With PET-OMat, harmonic, at constant volume, on a structure that the potential relaxed and DFT didn't, we obtain for NiSnSb2S6 in C2/m a harmonic vibrational heat capacity at T = 298 K using a machine-learning force field (MLFF) of 233 J/(mol K). With a learned potential, harmonic, at constant volume, on a structure that the potential relaxed and DFT didn't, we obtain for Ti2Be2C3 in R-3m a harmonic vibrational heat capacity at T = 298 K using a machine-learning force field (MLFF) of 105.0 J/(mol K). Calculations on Tl2ThF6 in P-62m (element: F) with PET-MAD, harmonic, at constant volume, on a structure that the potential relaxed and DFT didn't yield a harmonic vibrational heat capacity at T = 298 K using a machine-learning force field (MLFF) of 207.0 J/(mol K). With PET-OMat, harmonic, at constant volume, on a structure that the potential relaxed and DFT didn't, we obtain for ErNi2ScO5 in P-1 a harmonic vibrational heat capacity at T = 298 K using a machine-learning force field (MLFF) of 181.8 J/(mol K). With PET-MAD, harmonic, at constant volume, on a structure that the potential relaxed and DFT didn't, we obtain for La2Sn2O5 in P21/m a harmonic vibrational heat capacity at T = 298 K using a machine-learning force field (MLFF) of 193.5 J/(mol K). With a learned potential, harmonic, at constant volume, without any electrons' part, on a structure that the potential relaxed and DFT didn't, we obtain for V5ReN3 in Cm a harmonic vibrational heat capacity at T = 298 K using a machine-learning force field (MLFF) of 170.1 J/(mol K). With PET-MAD, harmonic, at constant volume, on a structure that the potential relaxed and DFT didn't, we obtain for BaAu3GaS4 in P212121 a harmonic vibrational heat capacity at T = 298 K using a machine-learning force field (MLFF) of 207.0 J/(mol K). With a learned potential, harmonic, at constant volume, without any electrons' part, on a structure that the potential relaxed and DFT didn't, we obtain for monoclinic digallium trisulfide (Ga2S3) in Cc a harmonic vibrational heat capacity at T = 298 K using a machine-learning force field (MLFF) of 109.5 J/(mol K). When Ga2S3 (Cc) is measured, the heat capacity is 24.999 cal/(mol K) (298 K).